Q: What does r2SCAN meta-GGA give for ZrNb2Al4 (I4/mmm)?
A: The unit cell volume is 245.8 Å³, the number of atoms in the cell is 14 and the volume per atom is 17.56 Å³.